{"compound": "HfVCo", "space_group": "No. 74", "method": "r2SCAN", "hull distance [meV atom⁻¹]": 60, "atomization energy per atom [eV per atom]": 5.47, "density of states at the Fermi level [per eV per atom]": 0.71, "unrenormalized Sommerfeld coefficient γ0 [mJ/(mol K²)]": 5.04, "mass density [g cm⁻³]": 10.95, "DFT+SOC formation energy [eV per atom]": -0.220}
{"compound": "Sc3NiSi3", "space_group": "No. 62", "method": "r2SCAN", "hull distance [meV atom⁻¹]": 19, "atomization energy per atom [eV per atom]": 5.26, "density of states at the Fermi level [per eV per atom]": 0.51, "unrenormalized Sommerfeld coefficient γ0 [mJ/(mol K²)]": 8.40, "mass density [g cm⁻³]": 3.99}
{"compound": "ordered Ba0.5Sr0.5Mg", "space_group": "No. 225", "method": "r2SCAN", "hull distance [meV atom⁻¹]": 38, "atomization energy per atom [eV per atom]": 1.86, "density of states at the Fermi level [per eV per atom]": 0.88, "unrenormalized Sommerfeld coefficient γ0 [mJ/(mol K²)]": 4.12, "mass density [g cm⁻³]": 2.88}
{"compound": "Mn7Fe3", "space_group": "P21", "method": "r2SCAN", "hull distance [meV atom⁻¹]": 94, "atomization energy per atom [eV per atom]": 3.57, "density of states at the Fermi level [per eV per atom]": 0.71, "unrenormalized Sommerfeld coefficient γ0 [mJ/(mol K²)]": 16.8, "mass density [g cm⁻³]": 6.80}
{"compound": "alpha″-Fe8N", "method": "r2SCAN", "hull distance [meV atom⁻¹]": 0.0, "atomization energy per atom [eV per atom]": 4.74, "density of states at the Fermi level [per eV per atom]": 0.36, "unrenormalized Sommerfeld coefficient γ0 [mJ/(mol K²)]": 7.65, "mass density [g cm⁻³]": 7.58, "observed": "density 7.41 g/cm³ (α'')"}
{"compound": "SrMg2GaGe", "space_group": "No. 107", "method": "r2SCAN", "hull distance [meV atom⁻¹]": 0.0, "atomization energy per atom [eV per atom]": 2.87, "density of states at the Fermi level [per eV per atom]": 0.26, "unrenormalized Sommerfeld coefficient γ0 [mJ/(mol K²)]": 3.00, "mass density [g cm⁻³]": 3.93}
{"compound": "PtGe2", "space_group": "No. 14", "method": "r2SCAN", "hull distance [meV atom⁻¹]": 18, "atomization energy per atom [eV per atom]": 4.80, "density of states at the Fermi level [per eV per atom]": 0.40, "unrenormalized Sommerfeld coefficient γ0 [mJ/(mol K²)]": 2.82, "mass density [g cm⁻³]": 10.26, "DFT+SOC formation energy [eV per atom]": -0.311}
{"compound": "Mg3Au4Sn", "space_group": "No. 229", "method": "r2SCAN", "hull distance [meV atom⁻¹]": 86, "atomization energy per atom [eV per atom]": 3.18, "density of states at the Fermi level [per eV per atom]": 0.29, "unrenormalized Sommerfeld coefficient γ0 [mJ/(mol K²)]": 5.52, "mass density [g cm⁻³]": 11.01, "DFT+SOC formation energy [eV per atom]": -0.427}
{"compound": "NaPdF6", "space_group": "No. 148", "method": "r2SCAN", "hull distance [meV atom⁻¹]": 0.0, "atomization energy per atom [eV per atom]": 3.02, "density of states at the Fermi level [per eV per atom]": 0.72, "unrenormalized Sommerfeld coefficient γ0 [mJ/(mol K²)]": 13.60, "mass density [g cm⁻³]": 3.72}
{"compound": "Zr6Sn2O", "space_group": "No. 128", "method": "r2SCAN", "hull distance [meV atom⁻¹]": 120, "atomization energy per atom [eV per atom]": 5.76, "density of states at the Fermi level [per eV per atom]": 0.54, "unrenormalized Sommerfeld coefficient γ0 [mJ/(mol K²)]": 11.52, "mass density [g cm⁻³]": 7.36, "DFT+SOC formation energy [eV per atom]": -0.927}
{"compound": "NaV2Cl8", "space_group": "No. 12", "method": "r2SCAN+U+rVV10", "hull distance [meV atom⁻¹]": 99, "density of states at the Fermi level [per eV per atom]": 0.42, "unrenormalized Sommerfeld coefficient γ0 [mJ/(mol K²)]": 10.8, "mass density [g cm⁻³]": 2.20}
{"compound": "GdNi7O12", "space_group": "No. 204", "method": "r2SCAN+U", "hull distance [meV atom⁻¹]": 64, "density of states at the Fermi level [per eV per atom]": 0.16, "unrenormalized Sommerfeld coefficient γ0 [mJ/(mol K²)]": 7.4, "mass density [g cm⁻³]": 6.75}
{"compound": "ordered Zr0.5Ti1.5C", "space_group": "No. 164", "method": "r2SCAN", "hull distance [meV atom⁻¹]": 78, "atomization energy per atom [eV per atom]": 6.50, "density of states at the Fermi level [per eV per atom]": 0.55, "unrenormalized Sommerfeld coefficient γ0 [mJ/(mol K²)]": 3.90, "mass density [g cm⁻³]": 4.99}
{"compound": "GdSn2", "space_group": "Cmcm", "method": "r2SCAN", "hull distance [meV atom⁻¹]": 0.0, "atomization energy per atom [eV per atom]": 4.13, "density of states at the Fermi level [per eV per atom]": 0.38, "unrenormalized Sommerfeld coefficient γ0 [mJ/(mol K²)]": 2.67, "mass density [g cm⁻³]": 8.15, "DFT+SOC formation energy [eV per atom]": -0.618}
{"compound": "CsCaMn2Br8", "space_group": "No. 147", "method": "r2SCAN+U+rVV10", "hull distance [meV atom⁻¹]": 106, "density of states at the Fermi level [per eV per atom]": 0.78, "unrenormalized Sommerfeld coefficient γ0 [mJ/(mol K²)]": 22.1, "mass density [g cm⁻³]": 3.89}
{"compound": "CaYZnGa", "space_group": "No. 216", "method": "r2SCAN", "hull distance [meV atom⁻¹]": 53, "atomization energy per atom [eV per atom]": 3.09, "density of states at the Fermi level [per eV per atom]": 0.38, "unrenormalized Sommerfeld coefficient γ0 [mJ/(mol K²)]": 3.60, "mass density [g cm⁻³]": 4.72}